Simulation summary

tetragonal TiNbPt2 (P4/mmm) by r²SCAN => magnetization M 0.00 μB/atom
orthorhombic ScHf3Zn4 (Pmmm) by r²SCAN => mean net atomic charge of Sc from Bader analysis 1.42 e, mean net atomic charge of Hf from Bader analysis 1.06 e, mean net atomic charge of Zn from Bader analysis -1.15 e
P63/mmc BN(0001) on Pbcn CaB2O4(101) by r²SCAN+rVV10 with HSE06 band edges => E_v(BN) - E_v(CaB2O4) 1.92 eV, E_c(BN) - E_c(CaB2O4) 0.221 eV
orthorhombic Se (C222_1), electron carriers by HSE06 with spin–orbit coupling => absolute Seebeck coefficient S(T = 600 K) at doping level N = 1e+18 cm⁻³ -695 uV/K, absolute Seebeck coefficient S(T = 600 K) at doping level N = 1e+19 cm⁻³ -497 uV/K, absolute Seebeck coefficient S(T = 600 K) at doping level N = 1e+20 cm⁻³ -307 uV/K, absolute Seebeck coefficient S(T = 600 K) at doping level N = 1e+21 cm⁻³ -146 uV/K
rhombohedral Sc6TeO12 (R-3), at 4 GPa by GW (G₀W₀@PBE) => photon energy at which the absorption coefficient reaches 10 μm⁻¹ 6.744 eV, reflectance R at λ = 589 nm 10.88 %, RI at 589 nm 1.984, extinction coefficient k at 589 nm 0.000, RI at 193 nm 2.499, extinction coefficient k at 193 nm 0.107
orthorhombic Y2MnSbO7 (Imma) by r²SCAN+U => magnetization 0.35 T
R-3c LaCuO3(01-12)/C2/m CuAl(10-1) by r²SCAN+rVV10 => work per unit area to separate the interface into two free surfaces 6.20 J/m2, shortest interatomic distance across the interface 1.70 angstrom, contact potential difference 2.05 eV
rhombohedral K2GaNpCl6 (R3) by r²SCAN+rVV10 => closest Np–Cl contact distance 2.73 angstrom, closest Ga–Cl contact distance 2.92 angstrom, closest K–Cl contact distance 3.08 angstrom
AuZn2Ga, (110) thin film, about 7 Å thick, with Ni for the outermost Au by r²SCAN => work function Φ 4.50 eV
Sr2OI2 (Ibam) by r²SCAN+rVV10 => convex hull distance ΔE_hull 0.0 meV/atom, atomisation energy per atom 4.35 eV atom⁻¹, ρ 4.73 g/cc, formation energy per atom including spin-orbit coupling -2.415 eV atom⁻¹
olivine-type Ca2SiS4, Li dopant on a Ca site (Li_Ca), site 4a at 0 0 0 by DD-RSH-CAM (remark: further charges may be stable) => trap level E_t − E_v (+/-) 1.33 eV, trap depth E_c − E_t (+/-) 3.95 eV
orthorhombic CF4 (Cmc2_1) by r²SCANh => theoretical band gap 11.42 eV
tetragonal BaLaCrO4 (I4mm) by HSE => largest sphere-integrated Cr moment magnitude 2.41 μ_B
Ca3GeN3 (R-3) by r²SCAN => G 56 GPa, Young's modulus of elasticity 137 GPa
LaNi2PN (Cmcm) by r²SCAN => absorption cross section per unit volume of a small sphere in water from 400 to 700 nm 21 μm²/μm³, absorption cross section per unit volume of a small sphere in water from 700 to 1350 nm 8.2 μm²/μm³
(H3O)2SO4·6H2O (Cc) by r²SCAN+rVV10 => m_e* 0.56 m_e
Ni4Cu3Al (I4/mmm), (100) surface, 5.4 Å film by r²SCAN => N(E) within ~0.2 eV of E_F 0.817 states/eV per atom
R-3c Ga2O3(0001)/Pnnm RuP2(010) by r²SCAN+rVV10 => work per unit area to separate the interface into two free surfaces 0.537 J/m2, shortest interatomic distance across the interface 1.64 angstrom, dipole potential step across the interface -1.61 eV
Fe2Pt5Ni3 (P4/mmm) by EAM (force field) => B_0 212 GPa
tetragonal Sc4Rh5Ga (P4/mmm) by r²SCAN => Ga-site V_zz -3.51 ×10²¹ V/m², asymmetry parameter of the electric field gradient at Ga 0.00, magnitude of C_Q(Ga) 14.5 MHz, Ga NQR frequency ν_NQR (highest line) 7.25 MHz
orthorhombic Co3Si4 (Pnma) by r²SCAN => closest Co–Si contact distance 2.18 angstrom
wurtzite-stannite Cu2CdSiS4 by HSE => ρ 4.22 g/cc, ΔE vs. competing phases -31 meV/atom; vs experiment: density = 4.2621 g/cm³ (low-temperature, orthorhombic, X-ray density)
tetragonal Li8N2Te (I4_1md), vanadium dopant on a Li site, site 8b at 0 0.15 0.18 by HSE => trap level E_t − E_v (+/0) 2.78 eV, donor ionization energy (+/0) 0.61 eV, acceptor ionization energy (0/-) 3.25 eV, trap depth E_c − E_t (0/-) 0.14 eV
Al5N2P3 (R3m), -0.8% uniaxial strain along [11-20] by PET-OMAD-S (machine-learned potential) => lowest q = 0 optical phonon frequency ν_opt (minus sign if imaginary) 67.60 cm^-1